DFT results

We ran PBE on LiCaP [Pnma] and found that its unit-cell volume (Z = 4) is 229.4 Å³.
When Ca$_{3}$Ag$_{2}$Zn [Cmmm] is calculated with r2SCAN, the unit cell volume is 297.7 Å³ and the number of formula units Z is 2.
When hexagonal perovskite BaNiO3 is calculated with r2SCAN+U, the unit-cell volume (10 atoms) is 132.1 Å³.
When Tb$_{2}$FeSi$_{2}$ [C2/m] is calculated with r2SCAN, the volume of the conventional unit cell is 391.2 Å³, the number of atoms in the cell is 20 and the volume per atom is 19.56 Å³.